DFT results

tetragonal ThOS (001)/cubic Ge (110) heterojunction, fit 2 by r2SCAN+rVV10 with HSE06 band edges => ΔE_v (film relative to the substrate) -1.76 eV, ΔE_c (film relative to the substrate) -0.582 eV
IrRh7 (space group Fm-3m), neutral Rh vacancy (next to 2 Ir and 10 Rh), 32-atom cell, Rh-rich by N12 (remark: doubtful: it includes the strain energy of another functional's geometry) => formation energy 2.27 eV
Mg2Co2Ga (space group Immm) by r2SCAN => Co 3d orbital occupancy per atom 8.0, cobalt 3d band centre (filled states only, Fermi level at zero) -1.86 eV, Ga 4s orbital occupancy per atom 1.5, gallium 4s band centre (filled states only, Fermi level at zero) -6.77 eV, Ga 4p orbital occupancy per atom 3.0, gallium 4p band centre (filled states only, Fermi level at zero) -3.31 eV
Na4Au2BiAs (space group Amm2) by r2SCAN => zz component of the Bi electric-field-gradient tensor in its principal axis system -32.9 ×10²¹ V/m², quadrupole asymmetry parameter for bismuth 0.77, magnitude of e²qQ/h at the Bi site 336 MHz, highest pure quadrupole resonance frequency of bismuth 53.2 MHz, zz component of the As electric-field-gradient tensor in its principal axis system -10.1 ×10²¹ V/m², quadrupole asymmetry parameter for arsenic 0.11
orthorhombic Sn₂BaS₅ (space group Pccn, No. 56), 600 K by r2SCAN+rVV10 => v_median of heat carriers along the axis of largest κ 1.6 km/s, median lifetime of heat-carrying phonons along the direction of highest thermal conductivity 4.3 ps
Mg2SnS (space group R-3m) by r2SCAN => 11 component of the elastic stiffness tensor in Voigt notation 106 GPa, 12 component of the elastic stiffness tensor in Voigt notation 40.8 GPa, 13 component of the elastic stiffness tensor in Voigt notation 25.1 GPa, 33 component of the elastic stiffness tensor in Voigt notation 157 GPa, 44 component of the elastic stiffness tensor in Voigt notation 37.4 GPa, 14 component of the elastic stiffness tensor in Voigt notation 1.7 GPa
rhombohedral Bi₂Sr₃ (space group R3̄, No. 148) by LAK (remark: doubtful: it includes the strain energy of another functional's geometry) => E_f -0.92 eV/atom
triclinic Na₂KP₃O₉ (space group P1̄, No. 2) by r2SCAN => rms vibrational amplitude of P in the a direction at 298 K 0.106 Å, rms displacement of P along the b axis at 298 K 0.111 Å, P c-axis RMS displacement at 298 K 0.100 Å, rms vibrational amplitude of O in the a direction at 298 K 0.127 Å, rms displacement of O along the b axis at 298 K 0.133 Å, O c-axis RMS displacement at 298 K 0.121 Å
monoclinic SnRh₂Ba₂ (space group C2/c, No. 15) by r2SCAN => rigidity modulus 19.3 GPa, elastic modulus 52.1 GPa, Poisson's ratio (μ) 0.35, calculated density 7.46 g/cm^3, bulk modulus 57.0 GPa, universal anisotropic index 0.11
K2NpI6 (space group R-3) by r2SCAN+rVV10 => net magnetization 0.00 μB per atom
Cu2O (space group Pn-3m), Mg on Cu's site next to a vacancy of O by HSE06 (remark: Mg_Cu–v_O(+1) has rearranged away from the named sites) => complex binding energy (positive if bound) for Mg_Cu• + V_O× -> (Mg_Cu–V_O)• 0.22 eV
tetragonal Ti₂PbCaO₆ (space group P4mm, No. 99) by r2SCAN+rVV10 => volume per atom 12.0 Å3/atom
monoclinic MnMgP₄O₁₂ (space group C2/c, No. 15) by r2SCAN+U => band gap pressure coefficient -66.1 meV/GPa, computed bandgap volume deformation potential α_V 4.16 eV, computed hydrostatic deformation potential of the lowest direct gap (dE/d ln V) 3.97 eV, log-log slope of magnetic moment versus volume 0.02, bulk modulus 62.9 GPa
orthorhombic PdSrBaO₃ (space group Imm2, No. 44) by r2SCAN => energy above the convex hull 15 meV/atom, cohesive energy (E_coh) 4.97 eV/atom, calculated density 6.44 g/cm^3
triclinic CrS₂O₈ (space group P1, No. 1) by r2SCAN+U => hole eff. mass (21° from bc-plane normal) 5.7 m0, m* of holes at 12° from the c-axis 16 m0, hole effective mass m_h* at 17° from the b* axis 19 m0
tetragonal Co₂PtAl₅ (space group I4/mmm, No. 139) by rev-vdW-DF2 => E_f -0.55 eV/atom